Crystal; Symmetry; Method; Remark; Result
ordered Zr0.5Ti0.5N; C2; r2SCAN; -; "cell volume 347.6 Å³; number of atoms in the cell 32; volume per atom 10.86 Å³"
FePt; R-3m; EAM (force field); -; "cell volume (hexagonal axes) 75.82 Å³; number of atoms in the cell 6"
ordered Ga0.25Al0.75Sb0.5As0.5; Pmm2; HSE06; -; cell volume (8 atoms) 207.9 Å³
Li2CuP; P6_3/mmc; PET-OMAD-S (machine-learned potential); -; cell volume (Z = 2) 105.0 Å³
Cs4Ba2As2Te; I4/mmm; PBE; -; "cell volume 918.9 Å³; number of formula units Z 2"
YV2CoH6; Amm2; MACE-MPA-0 (machine-learned potential); -; "cell volume 161.9 Å³; number of formula units Z 2; volume per atom 8.094 Å³"
CoRh18Zn10B8; P4/mbm; r2SCAN; -; "cell volume 893.9 Å³; number of atoms in the cell 74"
SrCo2Al9; P6/mmm; r2SCAN; -; cell volume (Z = 1) 208.1 Å³
CaPtSi; Pnma; r2SCAN; -; "cell volume 223.5 Å³; number of atoms in the cell 12"
Co3Rh8Ge4; P4/mmm; r2SCAN; -; "cell volume 204.3 Å³; number of atoms in the cell 15"
HfRh3; Pm-3m; LDA; -; "cell volume 57.92 Å³; number of atoms in the cell 4"
ordered Hf0.25Zr0.75CoNiZn; P-43m; r2SCAN; -; cell volume (16 atoms) 217.0 Å³
Ac2Si2O7; P21/c; r2SCAN; -; "cell volume 618.2 Å³; number of formula units Z 4; volume per atom 14.05 Å³"
YAu2Al; Fm-3m; r2SCAN; -; cell volume (Z = 4) 312.9 Å³
In2Al2NAs3; Pmm2; GFN1-xTB (tight binding); doubtful: it relaxed to a cell whose proportions differ from the given one's by over 8%; "cell volume 162.4 Å³; number of formula units Z 1"
Pd2CdCu3; P4/mmm; r2SCAN+SOC; -; "cell volume 83.86 Å³; number of atoms in the cell 6"